{"compound": "barium calcium silver arsenide BaCaAg2As2", "space_group": "P-3m1", "method": "r2SCAN+rVV10", "isochoric molar heat capacity at 50 K [J/(mol K)]": 70.2, "isochoric molar heat capacity at 100 K [J/(mol K)]": 116.4, "isochoric molar heat capacity at 200 K [J/(mol K)]": 139.8, "isochoric molar heat capacity at 298 K [J/(mol K)]": 145.2, "isochoric molar heat capacity at 600 K [J/(mol K)]": 148.2, "isochoric molar heat capacity at 1000 K [J/(mol K)]": 149.4}
{"compound": "PtP2O7", "space_group": "P2_1/c", "method": "r²SCAN", "isochoric molar heat capacity at 50 K [J/(mol K)]": 20, "isochoric molar heat capacity at 100 K [J/(mol K)]": 56, "isochoric molar heat capacity at 200 K [J/(mol K)]": 115, "isochoric molar heat capacity at 298 K [J/(mol K)]": 154, "isochoric molar heat capacity at 600 K [J/(mol K)]": 212, "isochoric molar heat capacity at 1000 K [J/(mol K)]": 234}
{"compound": "niobium telluride Nb3Te4", "space_group": "P6_3/m", "method": "r2SCAN+rVV10", "isochoric molar heat capacity at 50 K [J/(mol K)]": 58.8, "isochoric molar heat capacity at 100 K [J/(mol K)]": 120.4, "isochoric molar heat capacity at 200 K [J/(mol K)]": 157.5, "isochoric molar heat capacity at 298 K [J/(mol K)]": 166.6, "isochoric molar heat capacity at 600 K [J/(mol K)]": 172.2, "isochoric molar heat capacity at 1000 K [J/(mol K)]": 173.6}
{"compound": "hafnium vanadium germanide HfVGe", "space_group": "I4/mmm", "method": "r²SCAN", "isochoric molar heat capacity at 50 K [J/(mol K)]": 16.2, "isochoric molar heat capacity at 100 K [J/(mol K)]": 42.6, "isochoric molar heat capacity at 200 K [J/(mol K)]": 63.6, "isochoric molar heat capacity at 298 K [J/(mol K)]": 69.3, "isochoric molar heat capacity at 600 K [J/(mol K)]": 73.5, "isochoric molar heat capacity at 1000 K [J/(mol K)]": 74.4}
{"compound": "NiCoP2O7", "space_group": "C2", "method": "r2SCAN+U", "isochoric molar heat capacity at 50 K [J/(mol K)]": 28, "isochoric molar heat capacity at 100 K [J/(mol K)]": 75, "isochoric molar heat capacity at 200 K [J/(mol K)]": 141, "isochoric molar heat capacity at 298 K [J/(mol K)]": 180, "isochoric molar heat capacity at 600 K [J/(mol K)]": 238, "isochoric molar heat capacity at 1000 K [J/(mol K)]": 258}
{"compound": "epsilon-TiO", "method": "r2SCAN+U", "isochoric molar heat capacity at 50 K [J/(mol K)]": 1.8, "isochoric molar heat capacity at 100 K [J/(mol K)]": 10.4, "isochoric molar heat capacity at 200 K [J/(mol K)]": 27.8, "isochoric molar heat capacity at 298 K [J/(mol K)]": 37.2, "isochoric molar heat capacity at 600 K [J/(mol K)]": 46.2, "isochoric molar heat capacity at 1000 K [J/(mol K)]": 48.4, "experimental value": "TiO (phase not stated): heat capacity = 39.96 J/(mol K) (298 K)"}
{"compound": "RhSi2O(PO4)3", "space_group": "P321", "method": "r²SCAN", "isochoric molar heat capacity at 50 K [J/(mol K)]": 38, "isochoric molar heat capacity at 100 K [J/(mol K)]": 103, "isochoric molar heat capacity at 200 K [J/(mol K)]": 213, "isochoric molar heat capacity at 298 K [J/(mol K)]": 285, "isochoric molar heat capacity at 600 K [J/(mol K)]": 395, "isochoric molar heat capacity at 1000 K [J/(mol K)]": 441}
{"compound": "CsIO3", "space_group": "R3m", "method": "r²SCAN", "isochoric molar heat capacity at 50 K [J/(mol K)]": 45.0, "isochoric molar heat capacity at 100 K [J/(mol K)]": 69.5, "isochoric molar heat capacity at 200 K [J/(mol K)]": 91.0, "isochoric molar heat capacity at 298 K [J/(mol K)]": 102.5, "isochoric molar heat capacity at 600 K [J/(mol K)]": 117.0, "isochoric molar heat capacity at 1000 K [J/(mol K)]": 121.5}
{"compound": "thulium ruthenium oxide Tm2Ru2O7", "space_group": "Fd-3m", "method": "r²SCAN", "isochoric molar heat capacity at 50 K [J/(mol K)]": 34, "isochoric molar heat capacity at 100 K [J/(mol K)]": 86, "isochoric molar heat capacity at 200 K [J/(mol K)]": 167, "isochoric molar heat capacity at 298 K [J/(mol K)]": 211, "isochoric molar heat capacity at 600 K [J/(mol K)]": 255, "isochoric molar heat capacity at 1000 K [J/(mol K)]": 267}
{"compound": "SnGeTe2", "space_group": "R3m", "method": "r2SCAN+rVV10", "isochoric molar heat capacity at 50 K [J/(mol K)]": 55.6, "isochoric molar heat capacity at 100 K [J/(mol K)]": 83.2, "isochoric molar heat capacity at 200 K [J/(mol K)]": 95.2, "isochoric molar heat capacity at 298 K [J/(mol K)]": 97.6, "isochoric molar heat capacity at 600 K [J/(mol K)]": 99.2, "isochoric molar heat capacity at 1000 K [J/(mol K)]": 99.6}
{"compound": "magnesium zirconium nitride MgZr3N4", "space_group": "I4/mmm", "method": "r²SCAN", "isochoric molar heat capacity at 50 K [J/(mol K)]": 12.8, "isochoric molar heat capacity at 100 K [J/(mol K)]": 52.8, "isochoric molar heat capacity at 200 K [J/(mol K)]": 119.2, "isochoric molar heat capacity at 298 K [J/(mol K)]": 154.4, "isochoric molar heat capacity at 600 K [J/(mol K)]": 186.4, "isochoric molar heat capacity at 1000 K [J/(mol K)]": 194.4}
{"compound": "strontium lanthanum gallium oxide SrLaGa3O7", "space_group": "Cmm2", "method": "r²SCAN", "isochoric molar heat capacity at 50 K [J/(mol K)]": 49, "isochoric molar heat capacity at 100 K [J/(mol K)]": 114, "isochoric molar heat capacity at 200 K [J/(mol K)]": 192, "isochoric molar heat capacity at 298 K [J/(mol K)]": 233, "isochoric molar heat capacity at 600 K [J/(mol K)]": 278, "isochoric molar heat capacity at 1000 K [J/(mol K)]": 292}